DFT results

Crystal, Symmetry, Case, Theory, Remark, Result
TiMnH, P4/nmm, -, r2SCAN meta-GGA, -, mass per unit volume 5.17 g/cc; energy of cohesion 3.72 eV per atom; DOS(EF) 0.49 per eV per atom
Na2SrHgSb2, Pmc2_1, -, r2SCAN+rVV10, -, mh* (∥ a) 0.12 mₑ; hole effective mass along c 0.96 mₑ; effective mass of holes in the b direction 16 mₑ
GaAlSbAs, R3m, evaluated at temperature T = 300 K, r2SCAN+rVV10, -, force from third-order IFCs as % of that from second-order IFCs at classical thermal displacements 16; % of heat-carrying phonon scattering from 4ph processes 13; tunnelling contribution as a percentage of thermal conductivity 0.00
"I4/mcm SrS2(001) on top of Pm-3m BaSnO3(110), lattice match 4", -, -, r2SCAN+rVV10, -, interfacial work of separation 1.19 J/m2; shortest interatomic distance across the interface 2.44 angstrom; interfacial dipole 1.34 eV
BaOsGa3, Pm-3m, -, r2SCAN meta-GGA, -, "absorption cross section per particle volume (C_abs/V) for a small sphere immersed in water, 400 to 700 nm 7.6 μm²/μm³; absorption cross section per particle volume (C_abs/V) for a small sphere immersed in water, 700 to 1350 nm 5.2 μm²/μm³"
AgIn, C2/m, -, r2SCAN meta-GGA, -, interband contribution to ε2 at 0.5 eV 41; interband contribution to ε2 at 0.75 eV 41; interband contribution to ε2 at 1 eV 40; interband contribution to ε2 at 1.25 eV 36; interband contribution to ε2 at 1.5 eV 35; interband contribution to ε2 at 2 eV 19
Sr6FeRu2O12, C2/m, -, r2SCAN+U, -, Fe-site Vzz -4.00 ×10²¹ V/m²; EFG asymmetry parameter η at the Fe site 0.07; Ru-site Vzz 3.29 ×10²¹ V/m²; EFG asymmetry parameter η at the Ru site 0.21; size of the Ru NMR quadrupolar coupling CQ 36.6 MHz; highest Ru NQR frequency 10.9 MHz
Cs4TaSb3N8, P-4, -, DFT (PBEsol), doubtful, me* 0.71 mₑ
Bi2CoSbO8, Cmmm, -, r2SCAN+U, -, G-modulus 71.0 GPa; Young's modulus (Y) 186 GPa; Poisson ratio 0.31; mass per unit volume 7.82 g/cc; bulk modulus B 162 GPa; universal anisotropy 1.8
CsRb2ZnH5, I4/mcm, -, r2SCAN shifted to the HSE06 gap, -, "direct optical absorption onset E_onset at 1 μm⁻¹ 4.00 eV; calculated absorption onset energy minus bandgap 0.12 eV; direct optical absorption onset E_onset at 10 μm⁻¹ 5.14 eV; direct absorption coefficient at 589 nm 0.00 per μm; ideal solar cell efficiency η (thickness L = 0.5 μm, direct absorption) 0.0 %"
C4H14Al2N2O10P2, P21/c, -, r2SCAN+rVV10, -, m*h (9° off [101]) 2.5 mₑ; effective mass of holes in the b direction 15 mₑ
AgIn2SbTe2, Cmc2_1, electrons, HSE06 + SOC, -, Seebeck coefficient α for a doping density of 1e+18/cm³ at 900 K -183 μV/K; Seebeck coefficient α for a doping density of 1e+19/cm³ at 900 K -170 μV/K; Seebeck coefficient α for a doping density of 1e+20/cm³ at 900 K -138 μV/K
Ag2Ti2P2S11, Pnma, -, r2SCAN+rVV10, -, electron effective mass m* (in-plane) 0.98 mₑ; m*_DOS (electrons) 3.2 mₑ; conduction band effective density of states Nc at room temperature 1.4e+20 cm⁻³; energy separation between the two lowest conduction bands 0.00 eV; mh* 1.3 mₑ; effective hole mass in the layer plane 0.90 mₑ
Mg30AlTiO32, P4/mmm, -, r2SCAN+U, -, volume 9 Å3/atom
PuBr3-type DyCl3, -, electrons, HSE06 hybrid DFT, -, Seebeck coefficient α for a doping density of 1e+18/cm³ at 600 K -596 μV/K; Seebeck coefficient α for a doping density of 1e+19/cm³ at 600 K -399 μV/K; Seebeck coefficient α for a doping density of 1e+20/cm³ at 600 K -209 μV/K; Seebeck coefficient α for a doping density of 1e+21/cm³ at 600 K -71 μV/K
CuMg2GaSe4, I-42m, "H_i center, at the allowed chemical potentials that minimize its formation energy", r2SCAN with HSE06 band edges, further charges may be stable, formation energy with the Fermi level at midgap 1.71 eV